Task: estimate the WC result for orthorhombic ZrTa3C4 (space group Pmmm).
Answer: average DOS within approximately ±0.2 eV of the Fermi level 0.324 states/eV per atom

Task: estimate the vdW-DF2 result for LiGa (space group Fd-3m) (remark: doubtful).
Answer: average DOS within approximately ±0.2 eV of the Fermi level 0.171 states/eV per atom

Q: What does SCC-DFTB (tight binding) give for 4H-silver (space group P6_3/mmc) (under biaxial strain of -4.5% in the (0001) plane)?
A: The average DOS within approximately ±0.2 eV of the Fermi level is 0.312 states/eV per atom, the average electron speed at the Fermi level is 12.25 10⁵ m/s, the elastic strain energy is 44.75 meV per atom and the avg. in-plane stress (+ = tension) is -8.847 GPa.

Q: What does DFT (r2SCAN) give for Ru2RhPt (space group P4mm)?
A: The average DOS within approximately ±0.2 eV of the Fermi level is 1.060 states/eV per atom, the average electron speed at the Fermi level is 5.011 10⁵ m/s, the GH is 171.0 GPa, the E_Hill is 431.8 GPa, the stiffness matrix element C11 is 595.8 GPa and the stiffness matrix element C12 is 113.7 GPa.

Task: estimate the optB88-vdW result for cubic titanium nitride (space group Fm-3m) (with the lattice vectors of TiC).
Answer: average DOS within approximately ±0.2 eV of the Fermi level 0.473 states/eV per atom and average electron speed at the Fermi level 6.415 10⁵ m/s

Q: What does DFT (PBE) give for Cu3Au-type Pt3Sn (at 4 GPa)?
A: The average DOS within approximately ±0.2 eV of the Fermi level is 0.297 states/eV per atom and the average electron speed at the Fermi level is 3.026 10⁵ m/s.

Task: estimate the DFT (LDA) result for beta-brass (CuZn).
Answer: average DOS within approximately ±0.2 eV of the Fermi level 0.232 states/eV per atom and average electron speed at the Fermi level 13.90 10⁵ m/s

Task: estimate the PW91 result for Ti2CS MAX phase (under biaxial strain of +2% in the (0001) plane).
Answer: average DOS within approximately ±0.2 eV of the Fermi level 0.298 states/eV per atom, elastic strain energy 11.16 meV per atom and avg. in-plane stress (+ = tension) 6.932 GPa